Calculations on a dilute Si solute in Re3As7 (Im-3m) with DFT (r2SCAN) (remark: it replaces As; with a chemical potential of 0.0 eV for the replaced atom) yield a dissolution energy from the elemental solute of -0.92 eV.

Calculations on Al2SbAs (P-3m1) (2 + 2 superlattice) with DFT (LDA) yield a DOS near EF (about ±0.4 eV) of 0.349 states/eV per atom.

With r²SCAN+rVV10, we obtain for Li3BiO(OH)4·2H2O (P-1) a calculated Eg of 4.65 eV.

With DFT (r2SCAN), we obtain for ScHf2Ti3 (P-62m) a C_abs/V of a small sphere in water (400–700 nm) of 12 μm²/μm³ and a C_abs/V of a small sphere in water (700–1350 nm) of 4.4 μm²/μm³.

With r²SCAN+rVV10, we obtain for CoPt3Bi8 (P2/m) a C_abs/V of a small sphere in water (400–700 nm) of 11 μm²/μm³ and a C_abs/V of a small sphere in water (700–1350 nm) of 3.8 μm²/μm³.

With r²SCAN+U, we obtain for ScAl3Mo4O12 (R-3) a density of 5.51 g cm⁻³ and a formation energy with respect to competing phases of 38 meV/atom.

With r²SCAN+rVV10 with HSE06 band edges, we obtain for V on Sb's site in Sb8Se3S9 (P-1) (site 2i at 0.05 0.47 0.35) an unpaired-spin count for q = -3 of 3.

Calculations on PuAg2 (P6/mmm) with DFT (r2SCAN) yield a largest site-resolved magnetic moment of 5.24 μ_B, a saturation magnetic polarisation Js of 0.00 T, an unsigned degree of spin polarisation at EF of 0.00 % and an energy advantage of parallel spin alignment over the best alternative arrangement of -14 meV per magnetic atom.

With DFT (LDA), we obtain for Zr2Cu3AgSi4 (C222) a DOS near EF (about ±0.2 eV) of 0.236 states/eV per atom.

Calculations on MoSe4Br (P-1) with r²SCAN+rVV10 yield a calculated Eg of 1.31 eV.

With r²SCAN+rVV10, we obtain for AgZrCl6 (C2/m) a formation energy per atom of -1.54 eV/atom.

Calculations on the (01-12) surface of Zn3BeSi2O8 (R3) with DFT (r2SCAN) yield a surface energy per unit area of 1.13 J/m^2.